Calculated properties

K2V3O8 fresnoite / r2SCAN, with HSE06's ε∞ / highest phonon frequency at Γ with the non-analytical term correction 1051 cm-1
KUS3 (space group Pnma) / r2SCAN, with PBEsol+U's ε∞ / highest phonon frequency at Γ with the non-analytical term correction 415 cm-1